We ran r2SCAN+rVV10 on Cu(001) on KCl(110) (rock salt structure) (remark: this method failed a lab check: a work of adhesion's change between two substrates) and found that its reversible work per unit area to separate the interface into two free surfaces is 0.50 J/m^2, its adhesion work (no more than twice the surface energy of the metal) is 0.50 J/m^2 and its contact angle (CA) is 139 °.

When the Pbca PdSe₂(001)/F-43m BN(100) interface is calculated with r2SCAN+rVV10 with HSE06 band edges, the valence band step from BN to PdSe₂ is 0.788 eV.

When a lead-for-thallium substitution in TlAgTe in #62 (in the growth environment that most promotes this defect) is calculated with r2SCAN+rVV10 with HSE06 band edges, the defect formation energy ΔHD,q (q = +1, EF = EV) is 0.15 eV, the defect formation energy ΔHD,q (q = 0, EF = EV) is 1.24 eV and the defect formation energy ΔHD,q (q = -1, EF = EV) is 2.35 eV.

When Ba4ScNb3O12 in Im-3m is calculated with SCAN+rVV10, the D(E) averaged from about 0.4 eV below to about 0.4 eV above EF is 0.252 states/eV per atom.

When C₄H₁₄F₅InN₂ in #72 is calculated with r2SCAN+rVV10, the slope of Eg versus pressure is -13.1 meV/GPa, the theoretical V(dE_g/dV) is 0.38 eV, the theoretical derivative of the smallest direct gap with respect to ln V is 0.11 eV and the bulk modulus under hydrostatic loading is 29.0 GPa.

We ran r2SCAN with HSE06 band edges on interstitial oxygen in Zn₃Mo₂O₉ in #11 (in the growth environment that most promotes this defect) and found that its defect formation energy ΔHD,q (q = 0, EF = EV) is 2.53 eV, its defect formation energy ΔHD,q (q = -1, EF = EV) is 4.61 eV and its defect formation energy ΔHD,q (q = -2, EF = EV) is 6.86 eV.

When Pb₃CdSe₄ in #123 is calculated with GFN1-xTB (tight binding), the Hill-averaged shear modulus GH is 31.44 GPa, the Hill Young's modulus EH is 83.22 GPa, the elastic modulus C11 is 127.2 GPa, the elastic modulus C12 is 102.2 GPa, the elastic modulus C13 is 21.08 GPa and the elastic modulus C33 is 167.5 GPa.

When La₂ScVS₆ in #14 is calculated with r2SCAN shifted to the HSE06 gap, the RI (long-wavelength limit) is 2.71, the ε_inf is 7.35, the refractive index at 589 nm is 2.53, the Δn(λ → ∞) is 0.086, the refractive-index anisotropy at 589 nm is 0.307 and the absorption threshold for vertical transitions at α = 1 μm⁻¹ is 1.66 eV.

When electrons as charge carriers in AgSc(SeO₄)₂ in #12 is calculated with r2SCAN + SOC, the S (600 K, doping 1e+18 cm⁻³) is -583 μV/K, the S (600 K, doping 1e+19 cm⁻³) is -388 μV/K, the S (600 K, doping 1e+20 cm⁻³) is -214 μV/K and the S (600 K, doping 1e+21 cm⁻³) is -84 μV/K.

When Hg2NpO4 in P-1 is calculated with r2SCAN+rVV10, the magnetic moment is 0.00 μB/atom.

When Sc5Ru4Al in P4/mmm is calculated with DFT-r2SCAN, the ρλ product along the least favorable axis is 15.9 ×10⁻¹⁶ Ω m².

We ran DFT-r2SCAN on the (100) facet of Sr₂Cu₃O₅ in #65 (outermost layer Sr₂Cu₃O₅, subsurface Sr₂Cu₃O₅) and found that its surface energy per unit area is 1.10 J/m^2.

When MnFe₃Co₃ in #160 is calculated with MACE-MPA-0 (machine-learned potential) (remark: without LO-TO splitting), the ω_max(Γ) is 219 cm^-1.

We ran DFT-r2SCAN on ZrPN₃ in #15 (600 K) and found that its lattice thermal conductivity along the a axis is 4.2 W/(m K), its lattice thermal conductivity κl in the b direction is 3.5 W/(m K) and its κ_lat (c axis) is 5.7 W/(m K).

When Sr₄CaFe₅O₁₅ in #83 is calculated with r2SCAN+U, the fractional change in magnetic moment per fractional change in volume is 0.25 and the bulk modulus under hydrostatic loading is 166 GPa.

We ran DFT-r2SCAN on HfCrSi in Pnma and found that its hafnium 5d density of states at the Fermi energy per eV per hafnium atom is 0.62, its chromium 3d density of states at the Fermi energy per eV per chromium atom is 0.68 and its silicon 3p density of states at the Fermi energy per eV per silicon atom is 0.16.